Calculated properties

[DFT-PBEsol] V8CrTa (C2/m): conventional cell volume = 264.8 Å³, number of formula units Z = 2
[revTPSS] tetragonal BaC2 (I4/mmm): conventional cell volume (Z = 2) = 138.2 Å³
[DFT-r2SCAN] ordered Cd0.5Zn0.5GeO3 (Pbca): volume of the conventional unit cell (80 atoms) = 970.4 Å³
[SevenNet-l3i5 (machine-learned potential)] KZn2BO3F2 (R32): unit cell volume (hexagonal axes, 27 atoms) = 465.2 Å³
[RPBE] NaLiHg (P-6m2): unit-cell volume = 70.54 Å³, number of formula units Z = 1
[GFN1-xTB (tight binding)] GeSi2N4 (Pm): conventional cell volume = 165.4 Å³, number of atoms in the cell = 14
[r²SCAN+U] Ag3Ni2F7 (C2/m): unit cell volume (Z = 2) = 336.5 Å³
[SevenNet-0 (machine-learned potential)] SrTeH2F4 (P-1) (remark: doubtful): conventional cell volume (8 atoms) = 182.1 Å³
[DFT-r2SCAN] Hf2Fe3Co (R-3m): unit cell volume (hexagonal axes, Z = 3) = 258.1 Å³, volume per atom = 14.34 Å³
[SevenNet-0 (machine-learned potential)] K2TiMoO6 (Amm2): cell volume = 267.5 Å³, number of atoms in the cell = 20, volume per atom = 13.37 Å³
[DFT-PBEsol] In4N2PSb (Cm): volume of the conventional unit cell (Z = 2) = 347.8 Å³
[r²SCAN+U] SmNiO3 (R-3): volume of the conventional unit cell (hexagonal axes, 30 atoms) = 324.3 Å³
[r²SCAN-L] Zr2S (P-3m1): cell volume = 60.99 Å³, number of formula units Z = 1
[DFT (LDA)] tetragonal SrTiO3: volume of the conventional unit cell = 229.8 Å³, number of formula units Z = 4
[DFT-HSE06] TiNbAl (P63/mmc): unit-cell volume (6 atoms) = 99.19 Å³, volume per atom = 16.53 Å³
[DFT-r2SCAN] Ba2Sm2Fe4O11 (P4/mmm): unit cell volume (19 atoms) = 240.0 Å³